NbNi7Pt4 [P-1] | r2SCAN | electrons per atom (filled shells, Nb 4d): 4.3 | band centre from the Fermi level (filled shells, Nb 4d): -3.66 eV | electrons per atom (filled shells, Ni 3d): 8.8 | band centre from the Fermi level (filled shells, Ni 3d): -2.04 eV | electrons per atom (filled shells, Pt 5d): 9.0 | band centre from the Fermi level (filled shells, Pt 5d): -3.89 eV
Mg3Cd2ZnS6 [P3m1] | PBEsol | hole mass (harmonic mean over directions): 0.572 m_e | shear modulus (Hill average): 19.06 GPa | Young's modulus (Hill average): 51.80 GPa | elastic constant C11: 87.28 GPa | elastic constant C12: 50.30 GPa
SrBi2O4 [R-3m] | G0W0+BSE | binding energy of the lowest direct exciton: 0.662 eV | energy of the lowest bright exciton: 3.307 eV | refractive index at 589 nm with excitons: 2.385
Cd3SbBr3 [Pm-3m] | sX-LDA | calculated band gap: 0.00 eV
P4/mmm TiAlN2(001) [rock salt (100)] on P63/mmc Zn(0001) | r²SCAN+rVV10 | work of separation: 1.55 J/m² | shortest distance across: 2.27 Å | contact potential: -2.55 eV
Ir2CuGa [Fm-3m], in the unit cell of Ir2CuAl | r2SCAN | lowest optical phonon at the zone centre (negative if imaginary): 130.7 cm⁻¹
trigonal K2GeF6, v_F defect | HSE06 | transition level above valence band (+1/0): 5.78 eV | transition level below conduction band (+1/0): 2.96 eV | transition level above valence band (0/-1): 6.19 eV | transition level below conduction band (0/-1): 2.55 eV
LiZrPdAl [F-43m] | r2SCAN | energy above hull: 0.0 meV/atom | cohesive energy: 4.41 eV/atom | density: 6.04 g/cm³
Cu3InTiTe4 [P21/m], v_Te defect, 2e site (0.53, 0.25, 0.53) | r²SCAN+rVV10 with HSE06 band edges (remark: By its imaginary polar vibration the perfect crystal would distort at 0 K, and these numbers are for the undistorted form) | relaxation energy (electron capture at charge +2): 0.16 eV | emission width at 300 K (electron capture at charge +2): 0.22 eV
La3Cu4Al4 [I-43m] | r2SCAN | nearest neighbours (Cu–Al): 2.41 Å | nearest neighbours (La–Cu): 3.15 Å
Ba3RhO6 [C2/m] | r2SCAN (remark: has imaginary modes) | most imaginary phonon frequency: -25 cm-1 | highest phonon frequency: 677 cm-1
Ba7Au4O [C2/m] | r2SCAN | plasma frequency: 2.27 eV | rms Fermi velocity: 3.18 ×10⁵ m/s | resistivity times mean free path: 32.4 ×10⁻¹⁶ Ω m² | lowest plasma frequency: 1.86 eV | highest plasma frequency: 2.61 eV | resistivity times mean free path along best axis: 24.8 ×10⁻¹⁶ Ω m²
TbScO3 [Pnma] | r2SCAN | rms displacement along one axis at 0 K (Tb): 0.032 Å | rms displacement along one axis at 0 K (Sc): 0.039 Å | rms displacement along one axis at 0 K (O): 0.056 Å
CdAt2 [R-3m], at 1.5 GPa | r²SCAN+D3(BJ) | calculated band gap: 1.68 eV
ScAlF6 [Fm-3m] | PBE0 | calculated least direct gap: 10.00 eV | density: 2.77 g/cm³
Ca2Al3Sn [R-3m] | r2SCAN | states at the Fermi level per eV per atom of its element (Ca 3d): 0.35 | states at the Fermi level per eV per atom of its element (Al 3p): 0.30 | states at the Fermi level per eV per atom of its element (Sn 5s): 0.026 | states at the Fermi level per eV per atom of its element (Sn 5p): 0.28